AgIn₄ [I4/m], (110)-oriented surface, t_film = 19.5 Å by hybrid DFT (HSE06) (remark: doubtful: it includes the strain energy of another functional's geometry) -> surface energy σ 0.43 J/m²
CaPdBN [P4/nmm], (100)-oriented surface, t_film = 9.3 Å by SCAN+rVV10 (remark: doubtful: it includes the strain energy of another functional's geometry) -> surface energy σ 1.54 J/m²
Co2Be [Pnma], (101) surface by DFT (r2SCAN) -> surface energy σ 2.29 J/m²
Mo6B5 [Amm2], (001) surface by DFT (PBEsol) -> surface energy σ 3.06 J/m²
YZr₄N₆ [Cmcm], (001)-oriented surface by DFT (r2SCAN) -> surface energy σ 1.78 J/m²
Sc₂CoAl₄Ge₂ [I4/mmm], (100)-oriented surface, t_film = 4.0 Å by DFT (PBEsol) -> surface energy σ 1.61 J/m²
Zr₅Al₃C [P6₃/mcm], (213̄0)-oriented surface by DFT (r2SCAN) -> surface energy σ 1.86 J/m²
Mn₃(AsO₄)₂ [P4₃32], (210)-oriented surface by r²SCAN+U -> surface energy σ 0.83 J/m²
SrMgSbF [P4/nmm], (100) surface, ending in SrMgSbF over SrMgSbF by DFT (r2SCAN) -> surface energy σ 0.68 J/m²
Na₃Sr₅Nb₄V₄O₂₄ [C2], (001)-oriented surface by DFT (r2SCAN) -> surface energy σ 1.08 J/m²
Cu2BeGeTe4 [I-4], (100) surface by r²SCAN+rVV10 -> surface energy σ 0.75 J/m²
pyrite-type FeTe₂, (001)-oriented surface, t_film = 9.3 Å by PET-OMat-S (machine-learned potential) -> surface energy σ 0.64 J/m²
Ba₂CaAg₂S₄ [C2/m], (010)-oriented surface, t_film = 8.1 Å by r²SCAN+SOC (remark: doubtful: it includes the strain energy of another functional's geometry) -> surface energy σ 0.86 J/m²
CaGa₂Sb₂ [R3̄m], (101̄4)-oriented surface by DFT (r2SCAN) -> surface energy σ 0.42 J/m²
HCoOCl [P6₃mc], (112̄0)-oriented surface, t_film = 6.6 Å by hybrid DFT (HSE06) -> surface energy σ 0.27 J/m²
Fe6TeO12 [R-3], (01-12) surface by DFT (r2SCAN) -> surface energy σ 1.01 J/m²
CoPd3 [I4/mmm], (100) surface, 7.6 Å film by hybrid DFT (HSE06) (remark: doubtful: it includes the strain energy of another functional's geometry) -> surface energy σ 1.33 J/m²
MgB₁₂H₉ [C2/m], (001)-oriented surface by DFT (r2SCAN) -> surface energy σ 0.31 J/m²
LiZr₂Sb₃ [P4̄m2], (111)-oriented surface by r²SCAN+rVV10 -> surface energy σ 0.88 J/m²
Ba₂Sr(BO₃)₂ [C2/m], (001)-oriented surface by DFT (r2SCAN) -> surface energy σ 0.45 J/m²
ZrNF [R3̄m], (0001)-oriented surface by DFT (r2SCAN) -> surface energy σ 0.03 J/m²
Cr₆C₂N [P3̄1m], (101̄1)-oriented surface, terminated by Cr over Cr and C by DFT (r2SCAN) -> surface energy σ 2.11 J/m²
Ba₃Pd₂ [Pnnm], (110)-oriented surface by DFT (r2SCAN) -> surface energy σ 0.33 J/m²
SrAuAg [P-6m2], (11-20) surface, 4.7 Å film by DFT (LDA) -> surface energy σ 1.18 J/m²